Computed values

TaAsO₅ [P4/n] | SevenNet-l3i5+D3(BJ) (machine-learned potential) | K0: 70 GPa
Hf₂TiRu₃ [P4/mmm] | r2SCAN | K0: 214 GPa
Hf₂Sn₂S₅Se₃ [Pm] | rVV10 | K0: 35 GPa
Mo₄Cr₃WMn₄Al₄ [P-43m] | SevenNet-0 (machine-learned potential) | K0: 184 GPa
Ag₅ScF₈ [C2] | r2SCAN | K0: 59 GPa
Hg₅SeTe₄ [R3m] | PET-OMat-S (machine-learned potential) | K0: 33 GPa
CaLaMg₂Ge₂ [P-3m1] | r2SCAN | K0: 53 GPa
Zr₂Co₂In [P4/mbm] | r2SCAN | K0: 122 GPa